Simulation summary

According to r2SCAN meta-GGA, Y4Ir4Ga (C2/m) has a computed band gap with spin-orbit coupling of 0.00 eV.